Simulation summary

Crystal & Symmetry & Method & Result \\
\hline
RaBiO2Br & Cmcm & r2SCAN+rVV10 & cell volume V (20 atoms) 479.6 Å³ \\
NiSnAs & P2$_1$/c & r²SCAN & cell volume V 216.5 Å³; number of atoms in the cell 12; volume per atom 18.04 Å³ \\
Rb$_3$PbNi$_2$F$_9$ & P$\bar{3}$m1 & r2SCAN+U & cell volume V (Z = 1) 238.5 Å³ \\
spinel cadmium thioindate & - & optB88-vdW & cell volume V 1349 Å³; number of atoms in the cell 56 \\
RuMo2Se4 & P-1 & r²SCAN & cell volume V 608.2 Å³; number of atoms in the cell 28 \\
PbPO$_2$Br & I4mm & SCAN & cell volume V 173.2 Å³; number of formula units Z 2 \\
chromium(III) phosphide & P6$_3$/mmc & LDA & cell volume V (Z = 2) 46.45 Å³ \\
L21 TiFe$_2$Sn & - & LDA & cell volume V (16 atoms) 205.7 Å³ \\
C15 ZrFe$_2$ & Fd$\bar{3}$m & r²SCAN & cell volume V 356.1 Å³; number of atoms in the cell 24 \\
CsLi5Bi2 & P3m1 & HSE06 & cell volume V 228.3 Å³; number of atoms in the cell 8; volume per atom 28.54 Å³ \\
ordered Sn$_{0.125}$Ge$_{0.25}$Si$_{0.625}$ & P3m1 & GGA-PBEsol & cell volume V 177.2 Å³; number of atoms in the cell 8 \\
Fe4Co & Fmmm & GGA-PBEsol & cell volume V 218.3 Å³; number of atoms in the cell 20 \\
Zn$_3$STe$_2$ & Cm & Stillinger-Weber (force field) & cell volume V 610.8 Å³; number of atoms in the cell 24; volume per atom 25.45 Å³ \\
CuW2N3 & P63/mmc & r²SCAN & cell volume V 129.1 Å³; number of formula units Z 2 \\
Mn2As & P4/nmm & r2SCAN+rVV10 & cell volume V (6 atoms) 90.54 Å³; volume per atom 15.09 Å³ \\
Ta$_4$Ni$_5$Ir$_3$ & C2/m & HSEsol & cell volume V (Z = 2) 323.1 Å³ \\